DFT results

Within r²SCAN with spin–orbit coupling, hole transport in Ga3BN4 (space group Cm) is found to have a thermopower S with 1e+18 carriers/cm³ at 900 K of 694 μV K⁻¹, a thermopower S with 1e+19 carriers/cm³ at 900 K of 496 μV K⁻¹, a thermopower S with 1e+20 carriers/cm³ at 900 K of 306 μV K⁻¹ and a thermopower S with 1e+21 carriers/cm³ at 900 K of 167 μV K⁻¹.
CsBePaSe4 (space group P21/m) was studied in r²SCAN+rVV10, where its average Bader charge of Cs equals 0.81 e, its average Bader charge of Be equals 1.62 e, its average Bader charge of Pa equals 2.18 e and its average Bader charge of Se equals -1.15 e.
Within r2SCAN meta-GGA, Al on Hf's site next to Lu on Hf's site in monoclinic HfO2 (space group P21/c) (remark: the host may rearrange around Al_Hf–Lu_Hf(+1); a lower state of Al_Hf–Lu_Hf(+1) may be missing; the host may rearrange around Al_Hf–Lu_Hf(0)) is found to have a (+1/0) defect level above the top of the valence band of 0.31 eV.
Within vdW-DF-C09, V2CrS4Se2 (space group P3m1) (+2.25% biaxial strain in the (0001) plane) is found to have a density of states N(E) averaged over approximately EF ± 0.2 eV of 0.452 states/eV per atom, a DOS spin polarization near EF of -48.39 % and a largest atomic spin magnetic moment of 0.726 Bohr magnetons.
Pa9O2N14 (space group P-3) was studied in r2SCAN meta-GGA, where its interband imaginary permittivity ε″ at 0.5 eV equals 3.8, its interband imaginary permittivity ε″ at 0.75 eV equals 2.4, its interband imaginary permittivity ε″ at 1 eV equals 1.3, its interband imaginary permittivity ε″ at 1.25 eV equals 0.79, its interband imaginary permittivity ε″ at 1.5 eV equals 0.62 and its interband imaginary permittivity ε″ at 2 eV equals 0.34.
Within r²SCAN+D4, SrZnO2 (space group R-3m) (remark: doubtful: it includes the strain energy of another functional's geometry) is found to have an E_form of -2.22 eV/atom.
Within r2SCAN meta-GGA, SrTiTeO6 (space group P312) is found to have a max. phonon frequency of 736 cm^-1, a highest zone-centre LO frequency of 736 cm^-1, a phonon band center of 380 cm^-1, a ΘD from the first moment of the phonon DOS of 729 K, a widest phononic band gap of 41 cm^-1 and a vibrational zero-point energy of 70.6 meV atom⁻¹.
Within r2SCAN meta-GGA, CaAgVO4 (space group Pnma) (remark: without LO-TO splitting) is found to have a maximum zone-center phonon frequency (no LO-TO splitting) of 889 cm^-1.
Within r²SCAN+U, GaCrTeO6 (space group P42nm) is found to have a mh (∥ ab) of 12 m_0 and a hole mass parallel to the c-axis of 14 m_0.
A pair made of a substitutional F impurity at the C site and a substitutional P impurity at the C site in 4H-SiC was studied in HSE06 hybrid DFT (remark: shallow levels aren't counted), where its most negative stable charge state equals 0 e.
P-3m1 HfTe2(0001) on R-3m SrCN2(01-12) was studied in r²SCAN+rVV10 (remark: this method failed a lab check: work of separation), where its work of separation per unit area equals 0.302 J/m2.
Within PET-MAD-S 1.6+D3(BJ) (machine-learned potential), SbSeI (space group Pnma) ((001)-plane biaxial strain: +2.25%) is found to have a strain energy per atom of 3.443 meV atom⁻¹ and a mean biaxial stress (tension positive) of 0.744 GPa.